Ba₃SnO₄ [Amm2] by r2SCAN meta-GGA -> cell volume (Z = 2) 323.5 Å³, volume per atom 20.22 Å³
chalcopyrite ZnGeAs₂ by r2SCAN+rVV10 -> volume of the unit cell 356.2 Å³, number of formula units Z 4
Fe₂Pd₉Sb [P4/mmm] by r2SCAN meta-GGA -> unit cell volume 180.2 Å³, number of atoms in the cell 12
MgBe₂S₄ [P2₁/c] by r2SCAN meta-GGA -> cell volume V (Z = 2) 238.7 Å³, volume per atom 17.05 Å³
BaRh2B2H [I4mm] by r2SCAN meta-GGA -> volume of the conventional unit cell (12 atoms) 173.3 Å³
Hf₄TlGaPbN₂ [Pmn2₁] by r2SCAN meta-GGA -> volume of the unit cell 318.6 Å³, number of atoms in the cell 18, volume per atom 17.70 Å³
Ba3BeO3(O2) [P21/m] by r2SCAN meta-GGA -> unit cell volume 332.8 Å³, number of atoms in the cell 18
Lu₃YO₆ [P3m1] by r2SCAN meta-GGA -> conventional cell volume (Z = 1) 128.9 Å³
CaYCuSi [F-43m] by HSE06 hybrid DFT -> conventional cell volume 348.4 Å³, number of atoms in the cell 16
Y₂CoNi₃Si₄ [P-4m2] by r2SCAN meta-GGA -> conventional cell volume (10 atoms) 146.5 Å³
TaNbO5 [Pmn21] by PET-MAD-S 1.6 (machine-learned potential) -> unit cell volume (Z = 2) 194.5 Å³
ZrSi₂N₄ [P-3m1] by r2SCAN meta-GGA -> cell volume 78.89 Å³, number of formula units Z 1
Ba3ZrSn2O9 [P-3m1] by DFT (PBE) -> volume of the conventional unit cell (Z = 1) 220.9 Å³
CoTaTe2 [P21/c] by r2SCAN+rVV10 -> conventional cell volume (Z = 4) 365.4 Å³, volume per atom 22.84 Å³
HfAl₈ [I4/mmm] by HISS -> volume of the unit cell 300.9 Å³, number of formula units Z 2
Mg₂AsSb₃ [Cmc2₁] by DFT-LDA -> volume of the conventional unit cell 761.4 Å³, number of atoms in the cell 24
Ti5Mn4Ga [P4/mmm] by r2SCAN meta-GGA -> volume of the conventional unit cell (10 atoms) 139.9 Å³
Sn₃HfO₈ [R-3] by MACE-MPA-0 (machine-learned potential) -> cell volume V (hexagonal axes) 414.4 Å³, number of formula units Z 3, volume per atom 11.51 Å³
UVB₄ [Cmmm] by r2SCAN meta-GGA -> conventional cell volume (Z = 4) 241.0 Å³
RuNiAl₂ [P2₁] by DFT (PBE) -> unit-cell volume (8 atoms) 107.1 Å³, volume per atom 13.39 Å³
NbRu₂Ni [P4/mmm] by r2SCAN+rVV10 -> cell volume 54.32 Å³, number of atoms in the cell 4, volume per atom 13.58 Å³
NiSi [Pmmn] by DFT (PBEsol) -> cell volume V (4 atoms) 45.23 Å³, volume per atom 11.31 Å³
TiFeBC [Cmcm] by r2SCAN meta-GGA -> conventional cell volume 148.3 Å³, number of atoms in the cell 16
Sc₃N₂ [R-3m] by r2SCAN meta-GGA -> unit cell volume (hexagonal axes, Z = 3) 213.6 Å³
Li3Cd3Sn [R-3m] by r2SCAN meta-GGA -> conventional cell volume (hexagonal axes) 812.3 Å³, number of formula units Z 6
LaScAl₂O₆ [R32] by MACE-MPA-0 (machine-learned potential) -> cell volume V (hexagonal axes, Z = 3) 315.5 Å³
(NO₂)SbF₆ [Cmmm] by r2SCAN+rVV10 -> unit-cell volume (Z = 2) 258.4 Å³, volume per atom 12.92 Å³
NaTaN₂ [I-42d] by r2SCAN+D3(BJ)-ATM -> cell volume (16 atoms) 246.6 Å³
MnFeGa₂ [P4/mmm] by DFT (PBEsol) -> unit cell volume (4 atoms) 50.01 Å³
Li₂CrH₄ [Imma] by r2SCAN meta-GGA -> unit-cell volume 247.0 Å³, number of atoms in the cell 28
Hf₃TiSe₈ [R-3m] by rev-vdW-DF2 -> volume of the unit cell (hexagonal axes) 891.9 Å³, number of atoms in the cell 36, volume per atom 24.78 Å³
MnFePd₂ [Pmmm] by DFT (PBE) (remark: not the ground state) -> unit-cell volume 57.88 Å³, number of formula units Z 1